{"compound": "AuBaSeF", "space_group": "Cmme", "system": "(110) slab, top layer half a layer of Au, then BaSeF, from the bulk band edges", "method": "DFT (r2SCAN)", "surface EA [eV]": 2.23}
{"compound": "C8H18BrNO2SZn", "space_group": "P-1", "method": "r2SCAN+rVV10", "electron effective mass mn* (density of states) [m_0]": 4.4, "effective DOS Nc (T = 300 K) [per cm³]": 2.3e+20, "gap to the next-higher conduction band [eV]": 0.01, "effective mass of a hole (m*h) [m_0]": 10, "effective hole mass for density of states calculations [m_0]": 6.5, "effective density of states for holes at room temperature [per cm³]": 4.1e+20}
{"compound": "RuRh6Zn", "space_group": "P4/mmm", "method": "DFT (r2SCAN)", "lightness (L*)": 91, "redness (a*)": 1, "CIELAB b*": 3, "C* (CIELAB color)": 3}
{"compound": "stannite SnCdCu2Se4", "space_group": "I-42m", "system": "lead dopant on a copper site (PbCu), 1 out of 8", "method": "vdW-DF3-opt2", "ΔE_sub [eV]": 0.74}